PET-OMat-S (machine-learned potential) gives CaMgSb (No. 139) (remark: without LO-TO splitting) a highest zone-center phonon of 232 cm⁻¹.
MACE-MPA-0+D3(BJ) (machine-learned potential) gives Pb2Mg2S3Se (No. 160) (remark: without LO-TO splitting) a highest zone-center phonon of 319 cm⁻¹.
r2SCAN predicts that HgZnSeS (No. 9) (uniaxially strained by -2.4% along [010]) (remark: without LO-TO splitting) has a highest zone-center phonon of 308 cm⁻¹.
HSE06 gives Zr2FeIn (No. 123) (remark: doubtful: it relaxed to a cell whose proportions differ from the given one's by over 8%; without LO-TO splitting) a highest zone-center phonon of 178 cm⁻¹.
PBEsol predicts that V2AuC (No. 166) (remark: without LO-TO splitting) has a highest zone-center phonon of 731 cm⁻¹.
r2SCAN+rVV10 gives AgHgSI (No. 19) (remark: without LO-TO splitting) a highest zone-center phonon of 349 cm⁻¹.
PBEsol predicts that In2AlPAs2 (I-4m2) (remark: without LO-TO splitting) has a highest zone-center phonon of 354 cm⁻¹.
MACE-MPA-0 (machine-learned potential) gives Sr2IrInO6 (No. 12) (remark: without LO-TO splitting) a highest zone-center phonon of 669 cm⁻¹.